DFT results

* TiCuAl₄ (space group P3m1): EAM (force field) lowest optical phonon at the zone centre (negative if imaginary) 57.35 cm⁻¹
* RaSrBr₄ (space group R-3m), +3% biaxial strain in (0001), no Poisson relaxation: DFT (PBEsol) lowest optical phonon at the zone centre (negative if imaginary) 39.39 cm⁻¹, mean electronic relative permittivity 3.276, long-wavelength refractive index (mean over directions) 1.810, birefringence (extraordinary less ordinary index) -0.002
* CaNiMnGe₂ (space group I-4m2): r2SCAN meta-GGA lowest optical phonon at the zone centre (negative if imaginary) 89.02 cm⁻¹
* Cu₃NbTe₄ (space group I-42m): PET-OMAD-S (machine-learned potential) lowest optical phonon at the zone centre (negative if imaginary) 46.08 cm⁻¹
* In₅Al₂P₄As₃ (space group R3m), +2.4% biaxial strain in (0001), no Poisson relaxation: DFT (PBEsol) lowest optical phonon at the zone centre (negative if imaginary) 29.48 cm⁻¹
* Ba₂CuNiGe₆ (space group Amm2), at a pressure of 2 GPa: DFT (PBEsol) lowest optical phonon at the zone centre (negative if imaginary) 82.71 cm⁻¹
* PtPdS₄ (space group P2₁/c): rVV10 lowest optical phonon at the zone centre (negative if imaginary) 16.02 cm⁻¹
* In₂SnSTe₂ (space group P3m1): HSE06 hybrid DFT lowest optical phonon at the zone centre (negative if imaginary) 39.00 cm⁻¹
* 1T-PtSe₂ (space group P-3m1): DFT-LDA lowest optical phonon at the zone centre (negative if imaginary) 163.4 cm⁻¹
* LuTaS₄ (space group C2/c), +0.5% uniaxial strain parallel to [001]: PET-MAD-S 1.6 (machine-learned potential) lowest optical phonon at the zone centre (negative if imaginary) 69.18 cm⁻¹
* CaSF₆ (space group C2/m): PET-MAD-S 1.6 (machine-learned potential) lowest optical phonon at the zone centre (negative if imaginary) -146.2 cm⁻¹
* LiSrZnF6 (space group P312): DFT (PBEsol) lowest optical phonon at the zone centre (negative if imaginary) 81.05 cm⁻¹
* SnTe₂ (space group P6₃/mmc), keeping the TiTe₂ lattice: DFT-LDA lowest optical phonon at the zone centre (negative if imaginary) 44.04 cm⁻¹
* K₂BaSnI₆ (space group R3), +0.8% uniaxial strain parallel to [11-20]: MACE-MPA-0 (machine-learned potential) lowest optical phonon at the zone centre (negative if imaginary) 28.61 cm⁻¹
* Hf₂RhNi (space group P4/mmm): vdW-DF-cx lowest optical phonon at the zone centre (negative if imaginary) 83.89 cm⁻¹
* HfNi₃Ge₂ (space group P6₃/mmc): DFT (PBEsol) lowest optical phonon at the zone centre (negative if imaginary) 59.77 cm⁻¹
* Au3In (space group Pmmn): DFT (PBEsol) lowest optical phonon at the zone centre (negative if imaginary) 44.71 cm⁻¹
* ZrSi2-type HfSi₂: PET-OMAD-S (machine-learned potential) lowest optical phonon at the zone centre (negative if imaginary) 115.2 cm⁻¹
* α-KrF2 (space group I4/mmm): HSE06+D3 lowest optical phonon at the zone centre (negative if imaginary) 118.5 cm⁻¹
* NiSnO₂ (space group P6₃/mmc): HISS (remark: not the ground state) lowest optical phonon at the zone centre (negative if imaginary) 28.49 cm⁻¹
* Ni₄AgSb (space group C2/m): MACE-MPA-0 (machine-learned potential) lowest optical phonon at the zone centre (negative if imaginary) 51.60 cm⁻¹
* perovskite SrFeO₃, +3% uniaxial strain parallel to [001]: r2SCAN meta-GGA lowest optical phonon at the zone centre (negative if imaginary) 157.7 cm⁻¹
* CdZnGeSe4 (space group I-4): PET-MAD-S 1.6+D3(BJ) (machine-learned potential) lowest optical phonon at the zone centre (negative if imaginary) 64.25 cm⁻¹
* CaGa₂P₂O₇ (space group R32): r2SCAN meta-GGA lowest optical phonon at the zone centre (negative if imaginary) 54.41 cm⁻¹, mean electronic relative permittivity 3.010, long-wavelength refractive index (mean over directions) 1.735, birefringence (extraordinary less ordinary index) -0.072